Compound & Space group & Theory & Remark & Result \\
\hline
BST50 (BaSrTi2O6) & #225 & DFT (r2SCAN) & - & volume of the unit cell 494.0 Å³; number of atoms in the cell 40 \\
InGa2P2Sb & #119 & PET-OMat-S (machine-learned potential) & - & unit-cell volume 307.8 Å³; number of formula units Z 2 \\
HfZrW2Nb2 & #44 & SevenNet-0 (machine-learned potential) & - & conventional cell volume 234.3 Å³; number of formula units Z 2 \\
LaLuCu2O2Se2 & P4mm & r2SCAN+D4 & - & unit-cell volume 134.0 Å³; number of formula units Z 1; volume per atom 16.75 Å³ \\
strontium fluoride (SrF2) & #194 & HSE06+D3 & - & unit cell volume 96.18 Å³; number of atoms in the cell 6 \\
In2SbAs & #156 & PBE+D3(BJ) & - & conventional cell volume 127.0 Å³; number of atoms in the cell 4 \\
K2Na2ZrS3Se & #8 & DFT (PBEsol) & doubtful: the cells may differ in a second way, such as a distortion that only some of them made, so their differences needn't come from the stated change & unit-cell volume 624.1 Å³; number of atoms in the cell 18 \\
HfAuGa & #216 & DFT (LDA) & - & unit cell volume 231.1 Å³; number of formula units Z 4 \\